Calculated properties

Crystal & Space group & Method & Remark & Result \\
\hline
Sn₂Cu₂Ca & C2/m & r2SCAN meta-GGA & - & unit cell volume (10 atoms) 211.2 Å³ \\
KCdP & P63/mmc & vdW-DF & - & unit cell volume (6 atoms) 179.0 Å³; volume per atom 29.83 Å³ \\
AlIn3Sb4 & P-43m & GGA-PBE & - & unit cell volume 278.8 Å³; number of formula units Z 1 \\
Zn₂Cu₄Ge₂Se₅S₃ & P1 & HSE06 hybrid DFT & - & unit cell volume 334.3 Å³; number of atoms in the cell 16 \\
Al₃GaN₄ & R-3m & GGA-PBEsol & - & unit cell volume (hexagonal axes) 205.9 Å³; number of formula units Z 3 \\
Pd₈ZrHf₃ & Immm & r2SCAN meta-GGA & - & unit cell volume 406.0 Å³; number of formula units Z 2 \\
Sc2Pd2Sn & R-3m & r2SCAN meta-GGA & - & unit cell volume (hexagonal axes, 15 atoms) 274.6 Å³; volume per atom 18.31 Å³ \\
PdLi₃H₄ & P-6m2 & r2SCAN meta-GGA & - & unit cell volume 68.32 Å³; number of atoms in the cell 8 \\
Mn₂Bi₂O₇ & Fd-3m & r2SCAN meta-GGA & - & unit cell volume (88 atoms) 1038 Å³; volume per atom 11.79 Å³ \\
Eu2Rh2Al8Si3Ge & I4mm & GGA-PBEsol & - & unit cell volume 567.2 Å³; number of formula units Z 2 \\
LuB₃ & Pmc2₁ & r2SCAN meta-GGA & - & unit cell volume 332.2 Å³; number of formula units Z 8; volume per atom 10.38 Å³ \\
Cu₉Ca₂CsAs₅ & P-6m2 & GGA-PBEsol & - & unit cell volume 298.9 Å³; number of atoms in the cell 17 \\
V₃Cs₂O₈ & P4bm & r2SCAN+U & - & unit cell volume (26 atoms) 484.4 Å³ \\
Ga₂Al₂PAs₃ & Cm & SevenNet-0 (machine-learned potential) & - & unit cell volume 366.5 Å³; number of formula units Z 2 \\
n = 2 Ruddlesden–Popper Ti₂Sr₃O₇ & - & rigid-ion Morse (force field) & - & unit cell volume (24 atoms) 315.0 Å³; volume per atom 13.13 Å³ \\
3R-WS2 & R3m & GFN1-xTB (tight binding) & - & unit cell volume (hexagonal axes, Z = 3) 152.5 Å³ \\
Mo₄ZrTiN₆ & P3m1 & GGA-PBE & - & unit cell volume 124.4 Å³; number of formula units Z 1 \\
Ge₉Si₇ & Pm & PET-MAD-S 1.6 (machine-learned potential) & - & unit cell volume 345.6 Å³; number of atoms in the cell 16 \\
Pb2BeSnTe4 & P2/m & N12 & - & unit cell volume 233.5 Å³; number of formula units Z 1; volume per atom 29.18 Å³ \\
MgRhN & P4/mmm & r2SCAN+D3(BJ)-ATM & - & unit cell volume 36.29 Å³; number of formula units Z 1; volume per atom 12.10 Å³ \\
Na₆I₅Cl & C2/m & GGA-PBEsol & - & unit cell volume (24 atoms) 740.6 Å³; volume per atom 30.86 Å³ \\
Al₄Co₄Fe₅Ti₃ & P-43m & r2SCAN meta-GGA & - & unit cell volume (16 atoms) 188.3 Å³ \\
La₃AsS₃ & R3c & r2SCAN meta-GGA & - & unit cell volume (hexagonal axes) 1047 Å³; number of formula units Z 6; volume per atom 24.94 Å³ \\
FrRbSe4 & C2/m & HSE06 hybrid DFT & doubtful: it relaxed to a cell whose proportions differ from the given one's by over 8% & unit cell volume 431.4 Å³; number of formula units Z 2 \\